BaPdGe (P213)
functional: r2SCAN
unit cell volume (Z = 4): 315.4 Å³

AuPb₂Sn₂ (Ccc2, orthorhombic)
functional: PET-OMAD-S (machine-learned potential)
conventional cell volume: 533.2 Å³
number of atoms in the cell: 20

Sr2Cu3O5 (Cmmm)
functional: r2SCAN
conventional cell volume: 263.2 Å³
number of atoms in the cell: 20
volume per atom: 13.16 Å³

ordered In₀.₈Al₀.₂P₀.₂Sb₀.₈ (R3m, rhombohedral)
functional: HSE06
conventional cell volume (hexagonal axes, 30 atoms): 957.9 Å³
volume per atom: 31.93 Å³